When TiSn$_{2}$S$_{6}$ (space group R$\bar{3}$) is calculated with r2SCAN+D3(BJ), the unit cell volume (hexagonal axes) is 593.2 Å³, the number of formula units Z is 3 and the volume per atom is 21.97 Å³. We ran r2SCAN meta-GGA on barium platinate (space group Cmcm) and found that its unit cell volume (Z = 4) is 275.5 Å³. When ZnAl$_{2}$GeN$_{4}$ (space group I$\bar{4}$) is calculated with r2SCAN meta-GGA, the cell volume V is 173.4 Å³, the number of atoms in the cell is 16 and the volume per atom is 10.84 Å³. When beta-HgS is calculated with DFT-LDA, the unit cell volume (Z = 4) is 198.7 Å³. We ran DFT (PBE) on BeAlCrO$_{4}$ (space group C2/m) and found that its unit cell volume is 248.9 Å³ and its number of formula units Z is 4. When CsKTe (space group F-43m) is calculated with r2SCAN+D3(BJ), the cell volume (Z = 4) is 625.2 Å³ and the volume per atom is 52.10 Å³. When MnFeCo$_{6}$ (space group P4/mmm) is calculated with DFT (PBEsol) (remark: doubtful), the volume of the unit cell (8 atoms) is 83.24 Å³ and the volume per atom is 10.40 Å³. We ran r2SCAN meta-GGA on Au$_{8}$Ag (space group I4/mmm) and found that its unit-cell volume (18 atoms) is 315.0 Å³. When beta-Sn3N4 (space group P63/m) is calculated with DFT (PBE), the unit cell volume (Z = 2) is 243.7 Å³ and the volume per atom is 17.41 Å³. When Na$_{2}$Zn$_{3}$ScF$_{12}$ (space group R$\bar{3}$m) is calculated with r2SCAN meta-GGA, the conventional cell volume (hexagonal axes, Z = 3) is 857.5 Å³ and the volume per atom is 15.88 Å³. When Y$_{2}$Si (space group Cmcm) is calculated with r2SCAN meta-GGA, the volume of the unit cell is 313.6 Å³ and the number of formula units Z is 4. We ran PET-OMat-S (machine-learned potential) on Ba$_{4}$Ru$_{4}$AsP$_{3}$ (space group I4mm) and found that its unit cell volume (24 atoms) is 680.0 Å³. We ran r2SCAN meta-GGA on Mn2Ru4GaGe (space group R-3m) and found that its volume of the unit cell (hexagonal axes) is 318.7 Å³ and its number of atoms in the cell is 24. When RhCo$_{2}$Ag (space group P3m1) is calculated with PET-OMat-S (machine-learned potential), the unit cell volume is 54.19 Å³, the number of atoms in the cell is 4 and the volume per atom is 13.55 Å³. When NbTiC2 (space group P4/mmm) is calculated with r2SCAN-L, the volume of the unit cell is 43.04 Å³, the number of atoms in the cell is 4 and the volume per atom is 10.76 Å³. When monoclinic WO$_{2}$ (space group P2$_{1}$/c) is calculated with PET-OMATPES (a learned potential that was trained on r2SCAN), at its own relaxed structure and not DFT's, the cell volume V (12 atoms) is 133.9 Å³.